First-principles data

| formula | space group | system | theory | remark | result |
|---|---|---|---|---|---|
| orthorhombic tungsten diphosphide (111) on a trigonal tellurium (101̄0) substrate | - | - | r2SCAN+rVV10 | this method failed a lab check: work of separation | work of separation 1.16 J/m^2 |
| SrSi₆N₈ | Imm2, No. 44 | - | r2SCAN | - | hydrostatic pressure coefficient of the energy gap -3.7 meV/GPa; computed change in band gap per unit volumetric strain 0.60 eV; computed volume deformation potential of the minimum direct band gap 1.00 eV; bulk modulus 161 GPa |
| iron tantalum sulfide (FeTa₄S₈) | P6₃/mmc, No. 194 | - | r2SCAN | - | largest atom-resolved magnetic moment 3.22 μ_B; μ0M 0.16 T; abs(P(EF)) 7 %; energy change from FM to the most stable non-FM ordering 16 meV per magnetic atom |
| CsFeScF6 | C2 | - | r2SCAN+U | - | electric field gradient (EFG) Vzz at cesium nuclei -7.27 ×10²¹ V/m²; EFG asymmetry parameter η at the Cs site 0.18; abs(CQ) for Cs 0.603 MHz; position of the highest-frequency peak in the cesium NQR spectrum 0.129 MHz; electric field gradient (EFG) Vzz at iron nuclei 19.8 ×10²¹ V/m²; EFG asymmetry parameter η at the Fe site 0.13 |
| Mn2Pt9As | P4/mmm | - | r2SCAN | - | V/N 15.2 Å3/atom |
| IrRh₃ intermetallic | Pmmm, No. 47 | neutral Ir antisite on the Rh site (next to 2 Ir and 10 Rh), 32-atom host supercell | PBEsol | - | electronic density of states near the Fermi level (within about 0.4 eV) 1.196 states/eV per atom |
| potassium calcium tungsten oxide (K₂Ca₂WO₆) | C2/m, No. 12 | - | r2SCAN | - | abs(CQ) for Ca 3.10 MHz; position of the highest-frequency peak in the calcium NQR spectrum 0.665 MHz; electric field gradient (EFG) Vzz at tungsten nuclei 8.40 ×10²¹ V/m²; EFG asymmetry parameter η at the W site 0.01 |
| Bi2(SO4)3 | C2/c | - | HSE06 | - | computed bandgap energy 5.61 eV |
| Y₄Au₅In intermetallic | P4/mmm, No. 123 | - | r2SCAN | - | absorption cross section per particle volume (C_abs/V) for a small sphere immersed in water, 400 to 700 nm 27 μm²/μm³; absorption cross section per particle volume (C_abs/V) for a small sphere immersed in water, 700 to 1350 nm 5.4 μm²/μm³ |
| lanthanum manganese iridium phosphide (La₂MnIr₄P₃) | P4̄m2, No. 115 | - | r2SCAN | - | mean Bader basin volume V_Bader of La 19.0 Å3; mean Bader basin volume V_Bader of Mn 10.9 Å3; mean Bader basin volume V_Bader of Ir 19.6 Å3; mean Bader basin volume V_Bader of P 14.8 Å3 |
| Sr₃SiO | Imma, No. 74 | - | HSE06+SOC | - | undoped electrical conductivity over relaxation time at 300 K 1.4e-05 ×10¹⁸ per Ω m s; undoped electrical conductivity over relaxation time at 600 K 0.014 ×10¹⁸ per Ω m s; undoped electrical conductivity over relaxation time at 900 K 0.18 ×10¹⁸ per Ω m s |
| monolayer tungsten disulfide stacked on monolayer zirconium disulfide | - | - | r2SCAN+rVV10 with HSE06 band edges | this method failed a lab check: barrier for holes | ΔEv (ZrS₂ relative to WS₂) -1.121 eV |
| Sc₄RuIr intermetallic | I422, No. 97 | 4 GPa | PET-OMat-S (machine-learned potential) | - | V/N 19.4 Å3/atom |
| monoclinic 6H-perovskite Ba₃CaIr₂O₉ | - | (001) surface plane, terminated by half a plane of BaO₃ over Ir, BaO₃, Ca, BaO₃, Ir, BaO₃ and Ir | r2SCAN | - | surface energy σ 1.10 J/m^2 |
| yttrium ruthenium gallium carbide (YRu₂Ga₂C) | P4/mmm, No. 123 | neutral Y antisite on the Ru site, 24-atom simulation cell, with respect to the elemental phases | PBEsol | - | formation energy 2.10 eV |
| Ag₀.₇₅Cu₀.₂₅AlS₂ | I4̄2d, No. 122 | substitutionally disordered alloy | HSE06 | - | computed bandgap energy 2.97 eV |